DFT results

According to r²SCAN + spin-orbit coupling, Ca3PbTe4 [Cmmm] has a r2SCAN gap with the coupling of 1.95 eV.

At the r²SCAN, from the Fermi surface level, Ag3Zn5Al3 [#156] shows a mean plasma frequency of 6.94 eV.

According to r²SCAN+rVV10, RbDyGeBr6 [P312] has a mean electron mass of 1.40 electron masses.

According to HSE06 hybrid DFT, Ti4C3N [#221] has a bulk modulus of 288 GPa.

At the AM05 level, BaLaIn2 [P4/mmm] (remark: doubtful: it includes the strain energy of another functional's geometry) shows an energy of formation of -0.4 eV per atom.

According to r2SCAN meta-GGA, Ca2Ni4SnSi [#164] has a plasma frequency of 5.17 eV, a rms Fermi velocity of 5.83 ×10⁵ m/s, a resistivity times mean free path of 11.2 ×10⁻¹⁶ Ω m², a lowest plasma frequency of 2.50 eV, a highest plasma frequency of 6.08 eV and a resistivity times mean free path along best axis of 8.34 ×10⁻¹⁶ Ω m².

According to HSE06 hybrid DFT, a randomly mixed alloy of SnSe0.5S0.5 [#62] has a gaps to the conduction edge at other points (Γ) of 1.37 eV and a gaps to the conduction edge at other points (near k = (0, 0.49, 0.12)) of 1.43 eV.

At the DFT (PBEsol) level, Pt2Ge2TeS [P21] (at 5 GPa) shows a lowest optical phonon at the zone centre (negative if imaginary) of 91.36 cm⁻¹.

According to r2SCAN meta-GGA, CdPt2Si2 [#12] has a volume of 17 Å³ per atom.

At the r2SCAN meta-GGA level, CoNiPt2 [#123] shows a states at Fermi level with spin-orbit coupling of 0.96 per eV per atom and a cohesive energy with spin-orbit coupling of 5.00 eV/atom.

According to r2SCAN meta-GGA, HgZn7S7Se [#156] has a mean electron mass of 0.18 electron masses.

At the r2SCAN meta-GGA level, Mg2ZnIn [#139] shows a states at the Fermi level per eV per atom of its element (Zn 3d) of 0.008, a states at the Fermi level per eV per atom of its element (In 5s) of 0.073 and a states at the Fermi level per eV per atom of its element (In 5p) of 0.48.

At the DFT (PBEsol) level, a neutral Nb vacancy (3-fold site) in Nb5B2As [Fmmm] (32-atom cell, from the pure elements) shows a defect formation energy of 4.1 eV.

At the HSE06 hybrid DFT level, YPb2SbO6 [#12] (under +3% shear between [001] and [010]) shows a calculated smallest direct gap of 3.520 eV, an energy relative to the unstrained cell of 2.719 meV/atom and a shear stress of 2.037 GPa.

At the r2SCAN meta-GGA level, SrCl2F8 [I422] shows a mean Bader basin volume (Sr) of 16.8 Å³, a mean Bader basin volume (Cl) of 13.7 Å³ and a mean Bader basin volume (F) of 15.1 Å³.

According to r2SCAN meta-GGA, CaCuSb2 [#129] has a reflectance (450 nm) of 25 %, a reflectance (550 nm) of 46 %, a reflectance (633 nm) of 60 % and a reflectance (650 nm) of 62 %.

At the r²SCAN+rVV10 level, LaCeGeCl2 [#156] shows a mean electron mass of 0.45 electron masses.

According to r2SCAN meta-GGA, BaZnGa2Sn [Imm2] has a field gradient Vzz (Ba) of 3.04 ×10²¹ V/m², a field gradient's asymmetry (Ba) of 0.08, a quadrupole coupling size (Ba) of 17.4 MHz, a highest NQR line (Ba) of 8.69 MHz, a field gradient Vzz (Zn) of -2.01 ×10²¹ V/m² and a field gradient's asymmetry (Zn) of 0.37.

According to DD-r²SCANH, Li(C2H3N)(BF4) [#14] has an excess of the least direct gap over the band gap by DD-r2SCANH of 0.02 eV.

According to DFT (PBEsol), Zn2HgSe2Te [#8] (under +0.75% shear between [100] and [010]) has a lowest optical phonon at the zone centre (negative if imaginary) of 21.26 cm⁻¹.

According to r2SCAN meta-GGA, Ac6OsO12 [#148] has an electron mass (in the ab plane) of 17 m_e and an electron mass (along c) of 14 m_e.

According to HSE06 + spin-orbit coupling, holes in CaPdSeO6 [P312] has a Seebeck coefficient at 600 K (doping 1e+18 per cm³) of 781 μV/K, a Seebeck coefficient at 600 K (doping 1e+19 per cm³) of 583 μV/K, a Seebeck coefficient at 600 K (doping 1e+20 per cm³) of 387 μV/K and a Seebeck coefficient at 600 K (doping 1e+21 per cm³) of 203 μV/K.

At the r2SCAN meta-GGA level, Mn5Ga6 [#12] (non-spin-polarized) shows a density of 8.05 g/cm³, a cohesive energy of 2.73 eV/atom and a states at Fermi level of 0.929 per eV per atom.

At the r²SCAN shifted to the HSE06 gap level, Li2SrGeS4 [#121] shows a refractive index at 589 nm (across c) of 2.23 and a refractive index at 589 nm (along c) of 2.21.